According to a dielectric-dependent hybrid with spin–orbit coupling, the interface of SrZrO3 with PbZrO3 on a (001) LaInO3 substrate has a hole barrier from the first layer into the second of -1.298 eV, a computed first layer's gap of 5.917 eV and a computed second layer's gap of 3.536 eV.
According to HSE06, La4SnPbO10 (P2/m) (uniaxially strained by +3% along [010]) has a longest distance from Sn to its first shell of neighbours of 2.193 Å and a mean transverse strain of -1.017 %.
At the r²SCAN+rVV10 level, BaSeF (C2/m) shows a net magnetic moment of 0.0 μB per atom.
At the HSE06 level, Rb2K2Sr3CaSb4 (Fmm2) shows a computed band gap of 1.8 eV.
According to PBEsol, AgPt2Ga (I4/mmm) has a lowest optical phonon at the zone centre (negative if imaginary) of 94.50 cm⁻¹.
According to r2SCAN, Mg2Ir5Si3 (Cmc21) has a states at the Fermi level per eV per atom of its element (Ir 5d) of 0.48 and a states at the Fermi level per eV per atom of its element (Si 3p) of 0.19.
At the HSE06 level, interstitial Ni in amorphous SiO2 (mean over sites) (remark: this method failed its lab check; a learned potential made the glass; HSE06 spreads holes too much in silica) shows a transition level above valence band (+2/+1) of 1.81 eV, a transition level below conduction band (+2/+1) of 5.68 eV, a transition level above valence band (+1/0) of 5.04 eV and a transition level below conduction band (+1/0) of 2.46 eV.
At the r2SCAN level, ZnSc3N2 (P6_3/mmc) shows a nearest neighbours (Sc–N) of 2.20 Å and a nearest neighbours (Zn–Sc) of 2.98 Å.
At the r2SCAN level, the H(i)-Vac(O) associate in zinc(II) oxide shows a binding energy (positive if they attract) (v_O(+2) + H_i(+1) → v_O–H_i(+3)) of -0.63 eV.
According to r²SCAN with HSE06 band edges, an O(i) center in α-La2W2O9 (in the growth limit that most favours this defect) has a formation energy with Fermi level at valence band top (charge +3) of -1.22 eV, a formation energy with Fermi level at valence band top (charge +2) of -0.43 eV, a formation energy with Fermi level at valence band top (charge +1) of 0.73 eV, a formation energy with Fermi level at valence band top (charge 0) of 2.10 eV and a formation energy with Fermi level at valence band top (charge -1) of 4.75 eV.
At the r2SCAN level, Au3Ag2In (P-6m2) (strained +1.5% in shear between [11-20] and [0001]) shows a mean distance to the nearest neighbour of 2.882 Å, a shortest distance from In to its first shell of neighbours of 2.958 Å and a longest distance from In to its first shell of neighbours of 3.003 Å.
At the r2SCAN level, SrCdHf2O6 (Pmn2_1) shows a shear modulus of 87 GPa and a Young's modulus of 225 GPa.
According to MACE-MPA-0 (machine-learned potential), SbGa3NAs3 (Pm) (remark: doubtful: it relaxed to a cell whose proportions differ from the given one's by over 8%) has a volume of 22 Å³ per atom.
At the r2SCAN level, Y3Ir2Ga7 (Cmmm) shows a states at Fermi level with spin-orbit coupling of 0.43 per eV per atom.
According to HSE06+BSE, LuBr2Cl (P1) (keeping the InBr2Cl lattice) (remark: doubtful) has a binding energy of the lowest direct exciton of 1.186 eV, an energy of the lowest bright exciton of 4.387 eV and a refractive index at 589 nm with excitons of 2.036.
According to r2SCAN, Y4Mg5Ni2 (P2/m) has a states at the Fermi level per eV per atom of its element (Y 4d) of 1.08 and a states at the Fermi level per eV per atom of its element (Ni 3d) of 0.26.
According to r²SCAN with spin–orbit coupling, Sc4CoNi3 (P4/mmm) has an orbital moments (spins along c, Co) of 0.040 μB and an orbital moments (spins along a, Co) of 0.044 μB.
According to r²SCAN-L, a Vac(Sr)^{0} center (next to 12 Al, 3 Ca and 1 Sr) in Sr3CaAl8 (Cm) (36-atom supercell) has a density of states within about 0.4 eV of the Fermi level of 0.499 states/eV per atom.
At the B3LYP level, pyrite-type silicon diphosphide shows a formation energy of 0.0 eV per atom.
At the r2SCAN level, Y2Pt4GaAl3 (P-4m2) shows a unscreened plasma energy of free electrons of 4.09 eV, a least unscreened plasma energy over polarisations of 2.63 eV, a lowest plasmon of 15.85 eV, a plasmonic quality −ε1/ε2 at 633 nm of 0.53, a sunlight absorbed by an opaque piece of 37 % and a daylight through a 10 nm film of 36 %.
According to r2SCAN, the (010) surface of SrAgBiSe3 (P21/m) (6.3 Å film) has a surface electron affinity of 3.8 eV.
At the PBEsol level, Nb4AsP3 (C2) shows a density of states within about 0.4 eV of the Fermi level of 0.256 states/eV per atom, an energy of mixing from NbAs and NbP in the I41md structure of 10.92 meV/atom, a shear modulus (Hill average) of 112.6 GPa, a Young's modulus (Hill average) of 283.9 GPa, a highest zone-centre vibration of the computed cell of 406.5 cm⁻¹ and a Poisson's ratio (Hill average) of 0.260.
At the r2SCAN level, Cs2KOsO6 (Fmm2) shows a formation energy of -1.4 eV per atom.
According to r2SCAN, Ge2TeS (R-3m) has a net magnetic moment of 0.0 μB per atom.